r²SCAN+rVV10 run on Fr₂USe₄ (I4/mmm) finished: ΔE_f = -1.33 eV atom⁻¹
PBEsol run on LiZrPtTl (F4̄3m) finished: ΔE_f = -0.61 eV atom⁻¹
r²SCAN+rVV10 run on Cs₂SrYbSb₂ (P4̄m2) finished: ΔE_f = -0.96 eV atom⁻¹
HSE06 run on HfZr₃Pb₂As₂ (P3̄m1), ordered, space group P3̄m1, 17% unlike pairs (remark: doubtful: it includes the strain energy of another functional's geometry) finished: ΔE_f = -0.75 eV atom⁻¹
r2SCAN run on Rb₆K₆WO₆ (R3̄) finished: ΔE_f = -1.23 eV atom⁻¹
r²SCAN+rVV10 run on CrAsSe₃ (C2/m) finished: ΔE_f = -0.44 eV atom⁻¹
r²SCAN+rVV10 run on cyclooctasulfur monoxide (Pca2₁) finished: ΔE_f = -0.13 eV atom⁻¹
PBEsol run on ScNiPdIn (F-43m) finished: ΔE_f = -0.64 eV atom⁻¹